Calculated properties

MACE-MPA-0+D3(BJ) (machine-learned potential) gives tetragonal BrH4P (P4/nmm) a cell volume of 159.9 Å³ and a number of formula units Z of 2.
DFT (r2SCAN) predicts that tetragonal NaScSn (P4/nmm) has a cell volume of 183.7 Å³, a number of formula units Z of 2 and a volume per atom of 30.62 Å³.
SOGGA gives tetragonal AuIn2Mg2PdZr2 (P-4m2) a cell volume of 153.4 Å³ and a number of atoms in the cell of 8.
DFT (r2SCAN) gives cubic AgNiTe (F-43m) a cell volume (12 atoms) of 227.3 Å³.
vdW-DF2 gives tetragonal IrNb3Pt2 (P4/mmm) a cell volume of 105.3 Å³ and a number of formula units Z of 1.
DFT (r2SCAN) gives BAl2As3 (P3m1) a cell volume of 119.4 Å³, a number of atoms in the cell of 6 and a volume per atom of 19.90 Å³.
LAK predicts that corundum-type O3V2 (R-3c) has a cell volume (hexagonal axes) of 310.8 Å³ and a number of atoms in the cell of 30.
DFT (r2SCAN) gives orthorhombic DyPt2Si (Pnma) a cell volume of 277.9 Å³ and a number of atoms in the cell of 16.